Calculated properties

4H-SiC (space group P63mc) by PBE+D3 → unit cell volume (Z = 4) 82.85 Å³
BaZnP2O7 (space group P-1) by DFT-r2SCAN → unit cell volume 288.2 Å³, number of formula units Z 2, volume per atom 13.10 Å³
indium aluminum antimonide In5AlSb6 (space group Cm, #8) by DFT-PBE → unit cell volume (24 atoms) 858.0 Å³
gallium aluminum nitride Ga5AlN6 (space group P3m1, #156) by PET-OMat-S (machine-learned potential) → unit cell volume (12 atoms) 138.8 Å³, volume per atom 11.57 Å³
TlSe-type KInS2 by DFT-HSE06 → unit cell volume 416.8 Å³, number of formula units Z 4
manganese iron sulfide Mn3FeS6 (space group R-3, #148) by DFT-r2SCAN → unit cell volume (hexagonal axes) 530.4 Å³, number of atoms in the cell 30, volume per atom 17.68 Å³
B1 LiBr by DFT-PBE → unit cell volume (8 atoms) 169.4 Å³
yttrium scandium indium nitride YSc2InN4 (space group Cccm, #66) by PET-OMAD-S (machine-learned potential) → unit cell volume (32 atoms) 393.6 Å³
C2H12B2N2 (space group P21/c, #14) by PET-OMAD-S+D3(BJ) (machine-learned potential) → unit cell volume (Z = 2) 246.7 Å³, volume per atom 6.852 Å³
Ta2NbAsO10 (space group Pm, #6) by DFT-r2SCAN → unit cell volume (14 atoms) 185.3 Å³, volume per atom 13.23 Å³
NiGeTe (space group P213, #198) by DFT-r2SCAN → unit cell volume 222.7 Å³, number of atoms in the cell 12
lithium cobalt fluoride LiCoF4 (space group Cmmm, #65) by r²SCAN+U → unit cell volume 125.8 Å³, number of formula units Z 2, volume per atom 10.48 Å³
zirconium silicide ZrSi (space group Cmmm, #65) by DFT-PBEsol → unit cell volume 70.16 Å³, number of formula units Z 2, volume per atom 17.54 Å³
Al5P2AsSb2 (space group Imm2, #44) by DFT-r2SCAN → unit cell volume 486.1 Å³, number of formula units Z 2
Sc2OS2 (space group P4/nmm) by TM → unit cell volume 171.4 Å³, number of atoms in the cell 10
SrZnNiSi2N (space group F222, #22) by DFT-HSE06 → unit cell volume 374.7 Å³, number of formula units Z 4
KOCN (space group Amm2, #38) by DFT-r2SCAN → unit cell volume (8 atoms) 156.0 Å³
magnesium zinc cadmium oxide Mg4ZnCdO6 (space group C2/m, #12) by OFR2 → unit cell volume 240.7 Å³, number of formula units Z 2, volume per atom 10.03 Å³
ReCuPt4Ga2 intermetallic (space group R-3m, #166) by DFT-PBEsol → unit cell volume (hexagonal axes, Z = 3) 346.9 Å³
InAl3P2As2 (space group R3m, #160) by DFT-PBEsol → unit cell volume (hexagonal axes) 547.8 Å³, number of formula units Z 3
Ni7CuZn4 intermetallic (space group P-1, #2) by DFT-r2SCAN → unit cell volume 135.4 Å³, number of formula units Z 1
manganese iron niobium oxide Mn2FeNbO6 (space group R3, #146) by r²SCAN+U → unit cell volume (hexagonal axes, Z = 3) 335.4 Å³, volume per atom 11.18 Å³
BaPbSi2O6 (space group P21, #4) by DFT-r2SCAN → unit cell volume 316.8 Å³, number of atoms in the cell 20, volume per atom 15.84 Å³
potassium thallium niobium selenide KTl2NbSe4 (space group I-42m, #121) by AM05 → unit cell volume 503.1 Å³, number of atoms in the cell 16
Sr3PdCu intermetallic (space group P21/m, #11) by DFT-PBEsol → unit cell volume (Z = 2) 317.4 Å³
ScPd6Ga2 (space group C2/m) by r²SCAN+D3(BJ) → unit cell volume 270.6 Å³, number of atoms in the cell 18
skutterudite CoAs3 (space group Im-3) by DFT-r2SCAN → unit cell volume (32 atoms) 551.4 Å³
cesium sodium hydride CsNa2H3 (space group Immm, #71) by DFT-r2SCAN → unit cell volume 234.9 Å³, number of formula units Z 2, volume per atom 19.58 Å³
alpha-CuInSe2 by DFT-PBEsol → unit cell volume (Z = 4) 386.1 Å³
ThNTe3 (space group P4/nmm, #129) by r²SCAN+rVV10 → unit cell volume 288.2 Å³, number of atoms in the cell 10
Sn2OFBr (space group Cmme, #67) by SevenNet-l3i5+D3(BJ) (machine-learned potential) → unit cell volume (Z = 4) 402.3 Å³
ordered In0.125Al0.875N (space group P3m1, #156) by PET-OMAD-S (machine-learned potential) → unit cell volume 176.9 Å³, number of atoms in the cell 16